Computed values

compound  symmetry  functional  unit cell volume (Z = 2) [Å³]
C16H18BrNO4  P21  r2SCAN+rVV10  774.4
Sr2In  I4/mmm  optB88-vdW  242.6